Zr4Nb2Al3C3 (space group C2/c) by DFT-r2SCAN => cell volume per atom 16.3 Å³/atom
La₂Fe₂SiGe₃ (space group Pm) by DFT-PBEsol => cell volume per atom 18.3 Å³/atom